Simulation summary

Task: estimate the PBE result for CoNi3Si8 (space group Cmmm).
Answer: cell volume V (Z = 2) 316.2 Å³

Q: What does HSE06 give for Br2CaClPb2Sb (space group P4/mmm)?
A: The conventional cell volume (Z = 1) is 240.6 Å³ and the volume per atom is 34.37 Å³.

Task: estimate the r²SCAN result for AcTaO4 (space group C2/c).
Answer: cell volume V (Z = 4) 355.4 Å³

Q: What does HSE12s give for CoCu2Sn2 (space group P-6m2)?
A: The conventional cell volume is 80.89 Å³, the number of formula units Z is 1 and the volume per atom is 16.18 Å³.

Task: estimate the HSE06 result for O6Pb2ScTa (space group R3).
Answer: unit cell volume (hexagonal axes) 409.8 Å³, number of atoms in the cell 30 and volume per atom 13.66 Å³

Task: estimate the r²SCAN result for Ge3Sr2Zn5 (space group P4mm).
Answer: unit-cell volume (10 atoms) 199.3 Å³ and volume per atom 19.93 Å³

Q: What does PBE give for SrSc2O4 (space group Cmcm)?
A: The unit cell volume (28 atoms) is 359.0 Å³ and the volume per atom is 12.82 Å³.

Q: What does r²SCAN give for AuNbSn2 (space group Imma)?
A: The unit-cell volume is 1398 Å³ and the number of formula units Z is 16.